Computed values

DFT (r2SCAN) predicts that a-SiO$_{2}$/a-HfO$_{2}$ (oxide layer: 50% Ba + 50% Mg) (remark: a learned potential made the glass) has an added thickness of 2.30 Å and an energy per cation from its crystalline oxide of -0.790 eV.